{"compound": "HfBaGeO₅", "space_group": "C2/c, #15", "method": "r2SCAN", "highest infrared-active longitudinal optical mode frequency [cm⁻¹]": 790}
{"compound": "wurtzite aluminum nitride", "expt.": "zone-centre LO phonon = 111 meV (E1)", "method": "r2SCAN", "highest infrared-active longitudinal optical mode frequency [cm⁻¹]": 924}
{"compound": "hexagonal lanthanum bromide", "method": "r²SCAN and r²SCAN+rVV10", "highest infrared-active longitudinal optical mode frequency [cm⁻¹]": 189}
{"compound": "BaTiAs₂O₈", "space_group": "C2/m, #12", "method": "r2SCAN", "highest infrared-active longitudinal optical mode frequency [cm⁻¹]": 962}
{"compound": "Bi2Se3", "space_group": "P21/m", "method": "r²SCAN and r²SCAN+rVV10", "highest infrared-active longitudinal optical mode frequency [cm⁻¹]": 187}
{"compound": "SbB₃O₆", "space_group": "C2, #5", "method": "r2SCAN", "highest infrared-active longitudinal optical mode frequency [cm⁻¹]": 1530}
{"compound": "AuAgBa₄O₆", "space_group": "Cmcm, #63", "method": "r2SCAN", "highest infrared-active longitudinal optical mode frequency [cm⁻¹]": 607}
{"compound": "SrZnAsO₅H", "space_group": "P2₁2₁2₁, #19", "method": "r2SCAN", "highest infrared-active longitudinal optical mode frequency [cm⁻¹]": 3514}
{"compound": "Cu₃Y₃Sb₄", "space_group": "I4̄3d, #220", "method": "r2SCAN", "highest infrared-active longitudinal optical mode frequency [cm⁻¹]": 204}
{"compound": "CaRuO4", "space_group": "Pbcn", "method": "r²SCAN and HSE06", "highest infrared-active longitudinal optical mode frequency [cm⁻¹]": 835}
{"compound": "ScMgYSe₄", "space_group": "Imma, #74", "method": "r²SCAN and r²SCAN+rVV10", "highest infrared-active longitudinal optical mode frequency [cm⁻¹]": 312}
{"compound": "V₂F₇", "space_group": "C2/c, #15", "method": "r²SCAN+U and HSE06", "highest infrared-active longitudinal optical mode frequency [cm⁻¹]": 834}
{"compound": "C₁₄H₈N₂O₆U", "space_group": "P1̄, #2", "method": "r²SCAN and r²SCAN+rVV10", "highest infrared-active longitudinal optical mode frequency [cm⁻¹]": 3207}
{"compound": "PbAsF₇", "space_group": "P1̄, #2", "method": "r²SCAN and r²SCAN+rVV10", "highest infrared-active longitudinal optical mode frequency [cm⁻¹]": 747}
{"compound": "GdCuO3", "space_group": "R-3c", "method": "r²SCAN and HSE06", "highest infrared-active longitudinal optical mode frequency [cm⁻¹]": 664}
{"compound": "CaBi₂O₇B₂", "space_group": "Pnma, #62", "method": "r²SCAN and r²SCAN+rVV10", "highest infrared-active longitudinal optical mode frequency [cm⁻¹]": 1443}
{"compound": "Y2In2SeS3", "space_group": "P3m1", "method": "r²SCAN and r²SCAN+rVV10", "highest infrared-active longitudinal optical mode frequency [cm⁻¹]": 305}
{"compound": "In2Te5", "space_group": "C2/m", "method": "r²SCAN and r²SCAN+rVV10", "highest infrared-active longitudinal optical mode frequency [cm⁻¹]": 200}
{"compound": "Nb₂Sr₆O₁₁", "space_group": "P1, #1", "method": "r2SCAN", "highest infrared-active longitudinal optical mode frequency [cm⁻¹]": 784}
{"compound": "lithium peroxide", "space_group": "P6̄m2, #187", "method": "r2SCAN", "highest infrared-active longitudinal optical mode frequency [cm⁻¹]": 715}
{"compound": "AlPd₂Zr₂Sb", "space_group": "I4̄2d, #122", "method": "r2SCAN", "highest infrared-active longitudinal optical mode frequency [cm⁻¹]": 284}
{"compound": "In₆TeO₁₂", "space_group": "R3̄, #148", "method": "r2SCAN", "highest infrared-active longitudinal optical mode frequency [cm⁻¹]": 699}
{"compound": "LaSnF7", "space_group": "P21", "method": "r2SCAN", "highest infrared-active longitudinal optical mode frequency [cm⁻¹]": 629}
{"compound": "SrGe(BO3)2", "space_group": "R-3", "method": "r2SCAN", "highest infrared-active longitudinal optical mode frequency [cm⁻¹]": 1405}
{"compound": "La6MnSn2S14", "space_group": "P3", "method": "r²SCAN and PBEsol+U", "highest infrared-active longitudinal optical mode frequency [cm⁻¹]": 402}
{"compound": "ReCsOF₆", "space_group": "P2₁/c, #14", "method": "r2SCAN", "highest infrared-active longitudinal optical mode frequency [cm⁻¹]": 1052}
{"compound": "WMn₃O₆", "space_group": "R3̄, #148", "method": "r²SCAN+U and HSE06", "highest infrared-active longitudinal optical mode frequency [cm⁻¹]": 744}
{"compound": "CoAs₂O₆", "space_group": "P3̄1m, #162", "method": "PBEsol+U", "highest infrared-active longitudinal optical mode frequency [cm⁻¹]": 743}
{"compound": "terbium chromite", "space_group": "Pnma, #62", "method": "r²SCAN+U and HSE06", "highest infrared-active longitudinal optical mode frequency [cm⁻¹]": 722}
{"compound": "tellurium trioxide", "space_group": "R3̄c, #167", "method": "r2SCAN", "highest infrared-active longitudinal optical mode frequency [cm⁻¹]": 873}
{"compound": "Nb₄Sr₅O₁₅", "space_group": "P3̄c1, #165", "method": "r2SCAN", "highest infrared-active longitudinal optical mode frequency [cm⁻¹]": 851}
{"compound": "CuP2O6", "space_group": "C2/c", "method": "r²SCAN and HSE06", "highest infrared-active longitudinal optical mode frequency [cm⁻¹]": 1357}